First-principles data

With PBEsol, we obtain for CsCN (space group R3m) a unit cell volume (hexagonal axes, Z = 3) of 217.0 Å³. With SevenNet-0 (machine-learned potential), we obtain for α-LiAlO2 (space group R-3m) a conventional cell volume (hexagonal axes, Z = 3) of 99.72 Å³. Calculations on ordered Mg0.75Hg0.25Te (space group P-43m) with r2SCAN+rVV10 yield a cell volume (8 atoms) of 262.8 Å³. Calculations on GaCuAu4 (space group Cmmm) with PBEsol yield a cell volume V of 188.8 Å³, a number of atoms in the cell of 12 and a volume per atom of 15.73 Å³. With r²SCAN, we obtain for TcCo5Al4 (space group P4/mmm) a unit cell volume of 117.7 Å³, a number of atoms in the cell of 10 and a volume per atom of 11.77 Å³. Calculations on SnGe2S3 (space group P3m1) with PBEsol yield a conventional cell volume (6 atoms) of 123.6 Å³. With r²SCAN, we obtain for BaPoTeO6 (space group P312) a volume of the unit cell (9 atoms) of 155.0 Å³. With r2SCAN+SOC, we obtain for BiIn (space group P-6m2) a unit cell volume (2 atoms) of 59.99 Å³. With MACE-MPA-0+D3(BJ) (machine-learned potential), we obtain for SnSi2C3 (space group P3m1) a unit cell volume of 145.8 Å³ and a number of formula units Z of 2. With rev-vdW-DF2, we obtain for Pd2Rb4AsP3 (space group Pm) a cell volume of 291.5 Å³ and a number of formula units Z of 1. Calculations on Pd3In7 (space group Im-3m) with MACE-MPA-0 (machine-learned potential) yield a unit cell volume of 886.1 Å³, a number of atoms in the cell of 40 and a volume per atom of 22.15 Å³. With r²SCAN, we obtain for TiMn3N4 (space group I-42m) a unit cell volume (16 atoms) of 182.6 Å³. Calculations on Ga3Ni2Mn (space group P4/mmm) with MACE-MPA-0 (machine-learned potential) yield a unit cell volume of 77.24 Å³ and a number of formula units Z of 1. Calculations on PbCs2GeI6 (space group Fm-3m) with PET-OMat-S (machine-learned potential) yield a unit cell volume (40 atoms) of 1905 Å³. With r²SCAN, we obtain for MnFe3Ni12 (space group P4/mmm) a volume of the conventional unit cell of 174.9 Å³ and a number of atoms in the cell of 16. With r2SCAN+U, we obtain for Ba2NiMnClF7 (space group P21/m) a cell volume V of 385.7 Å³ and a number of formula units Z of 2. With r2SCAN+rVV10, we obtain for GaCd2AgTe4 (space group I-42m) a unit cell volume of 517.4 Å³ and a number of formula units Z of 2. Calculations on TiGe (space group P4/mmm) with MS2 yield a unit-cell volume (Z = 1) of 31.18 Å³. With r2SCAN+rVV10, we obtain for BiIn2Se4 (space group I4/m) a volume of the unit cell of 415.4 Å³ and a number of formula units Z of 2. Calculations on Pa2Th3Sr2O13 (space group R3m) with r²SCAN yield a unit cell volume (hexagonal axes) of 888.0 Å³ and a number of atoms in the cell of 60. With r2SCAN+rVV10, we obtain for Ni2ScB2C (space group I4/mmm) a unit cell volume of 119.3 Å³ and a number of formula units Z of 2. Calculations on Cr5Si (space group Cmmm) with r²SCAN yield a unit cell volume of 147.2 Å³ and a number of formula units Z of 2. Calculations on AuNaF2 (space group P21/m) with PBEsol yield a volume of the unit cell of 110.7 Å³ and a number of formula units Z of 2. With PBE, we obtain for MoCrB4 (space group P-6m2) a unit-cell volume (12 atoms) of 102.4 Å³.